Calculated properties

the Hf3TaC4 (1 0 0) surface [Pm-3m, cubic] was studied in DFT (r2SCAN), where its surface energy equals 1.79 J/m².
the Ba2LaAg5S6 (3 1 -1) surface [C2/m, monoclinic] (terminated by S over Ag) was studied in DFT (r2SCAN), where its surface energy equals 0.45 J/m².
Within DFT (r2SCAN), the Mn2FeRu (1 0 0) surface [I4/mmm, tetragonal] is found to have a surface energy of 2.26 J/m².
the AgMgNiF6 (0 1 1) surface [C2/c, monoclinic] (terminated by F over 2 F) was studied in r2SCAN+U, where its surface energy equals 0.50 J/m².